First-principles data

| Crystal | Space group | Theory | Conventional cell volume (Z = 1) [Å³] | Volume per atom [Å³] |
|---|---|---|---|---|
| tetragonal TiCu<sub>2</sub>Ge | P4/mmm, no. 123 | r2SCAN | 54.38 | 13.60 |